DFT results

Ca(SCN)2 (C2/m) / r2SCAN+rVV10 / unit cell volume (Z = 2) 266.1 Å³
NiSi2 (Fm-3m) / PET-OMat-S (machine-learned potential) / unit cell volume (Z = 4) 160.0 Å³
AgIn6Bi (P4/mmm) / MACE-MPA-0 (machine-learned potential) (remark: doubtful: it relaxed to a cell whose proportions differ from the given one's by over 8%) / volume of the conventional unit cell 213.4 Å³ / number of formula units Z 1
MoMnZnAl9 (P-6m2) / MACE-MPA-0 (machine-learned potential) / unit cell volume 192.2 Å³ / number of formula units Z 1
ScInGaAlN4 (Pm) / DFT-PBEsol / cell volume 102.7 Å³ / number of formula units Z 1 / volume per atom 12.84 Å³
NaLiSn4O6 (P-3m1) / DFT-PBE / conventional cell volume 191.5 Å³ / number of formula units Z 1 / volume per atom 15.96 Å³
BaFeHfO4 (I4mm) / PET-OMat-S (machine-learned potential) / cell volume V 198.7 Å³ / number of atoms in the cell 14 / volume per atom 14.19 Å³
MgZn4Se3Te2 (R3m) / DFT-PBEsol / volume of the unit cell (hexagonal axes) 761.9 Å³ / number of atoms in the cell 30
tin(IV) dichloride difluoride (SnCl2F2) (C2/c) / r2SCAN+rVV10 / volume of the unit cell (Z = 4) 442.2 Å³
NaZnP (P4/nmm) / r2SCAN+rVV10 / unit cell volume (Z = 2) 110.0 Å³ / volume per atom 18.34 Å³
SrNbSbS6 (P312) / DFT (LDA) / cell volume V (9 atoms) 217.2 Å³
Zr3CoNi2Al3 (P-62m) / DFT-PBEsol / unit cell volume (Z = 1) 139.5 Å³
Zr4Ir3Co (Pm) / DFT-PBEsol / unit cell volume (8 atoms) 139.4 Å³
MoMnIrSi (Imm2) / MACE-MPA-0 (machine-learned potential) / volume of the unit cell (8 atoms) 107.5 Å³ / volume per atom 13.44 Å³
Ga5Sn3 (P4/mmm) / PET-OMAD-S (machine-learned potential) / unit cell volume (Z = 1) 169.0 Å³ / volume per atom 21.12 Å³
RbAgPo (P4/nmm) / rSCAN / cell volume V 213.4 Å³ / number of atoms in the cell 6 / volume per atom 35.57 Å³
LiLu2NbO6 (R3) / MACE-MPA-0 (machine-learned potential) / volume of the conventional unit cell (hexagonal axes) 390.8 Å³ / number of formula units Z 3
Ti4NbN5 (C2/m) / GFN1-xTB (tight binding) / conventional cell volume (20 atoms) 171.2 Å³
TiGe2O6 (C2/c) / PET-OMat-S (machine-learned potential) / cell volume V 480.4 Å³ / number of formula units Z 4 / volume per atom 13.34 Å³
α-dibismuth trimolybdenum dodecaoxide / optB88-vdW / unit cell volume 963.6 Å³ / number of formula units Z 4
Mg4ZnSe5 (Cmc21) / r2SCAN+rVV10 / cell volume (40 atoms) 1012 Å³
Al2B2N3P (Cm) / PET-MAD-S 1.6 (machine-learned potential) / unit-cell volume 177.9 Å³ / number of atoms in the cell 16 / volume per atom 11.12 Å³
Sc2Ni6B (Fm-3m) / DFT-r2SCAN / unit cell volume (36 atoms) 423.4 Å³
indium mononitride (InN) (R3m) / DFT-r2SCAN / unit-cell volume (hexagonal axes, 30 atoms) 468.3 Å³
Eu3CdO (Pm-3m) / r2SCAN+rVV10 / volume of the unit cell 125.2 Å³ / number of atoms in the cell 5
Hf4Te3Se (C2) / DFT-PBEsol / volume of the unit cell (16 atoms) 349.5 Å³
TaNbC2 (P4/mmm) / DFT (LDA) / conventional cell volume (4 atoms) 42.97 Å³
Sr3ZnN2O (P4/mmm) / DFT (LDA) / volume of the unit cell 122.2 Å³ / number of atoms in the cell 7
VPt5 (Cmmm) / DFT-r2SCAN / unit cell volume 179.2 Å³ / number of atoms in the cell 12
hollandite TiO2 (I4/m) / DFT-r2SCAN / unit-cell volume 307.7 Å³ / number of formula units Z 8
K4Ba2GeP4 (Cc) / r2SCAN+rVV10 / unit cell volume (44 atoms) 1360 Å³
Hf3Fe6Sn2C (P-3m1) / DFT-PBEsol / volume of the unit cell (12 atoms) 161.0 Å³